Computed values

| Formula | Symmetry | Functional | Result |
|---|---|---|---|
| MgHfGa2 | P4/mmm | GGA-PBEsol | lowest zone-centre optic mode frequency (negative when imaginary) 125.7 1/cm; mean coefficient of linear thermal expansion at T = 300 K 13.42 10⁻⁶/K; in-plane (⊥ c) coefficient of linear thermal expansion at 300 K 16.64 10⁻⁶/K; linear thermal expansion coefficient parallel to the c axis at 300 K 6.988 10⁻⁶/K; Grüneisen constant γ at 300 K 1.676; isobaric heat capacity at 300 K 96.72 J/(mol K) |
| VSn2Se6 | C2/m | PBEsol+DMFT | electronic heat capacity coefficient 34.299 mJ/(mol K²) |
| ordered Sr0.25Ca0.75Pd | P4/mmm | r²SCAN | distance to the convex hull 41 meV per atom; cohesive energy per atom 3.67 eV atom⁻¹; DOS at EF 0.35 per eV per atom; unrenormalized Sommerfeld coefficient γ0 1.68 mJ/(mol K²); volumetric mass density 5.84 g/cm3 |
| BaSrCu3O5 | Amm2 | PBEsol+DMFT | electronic heat capacity coefficient 11.08 mJ/(mol K²) |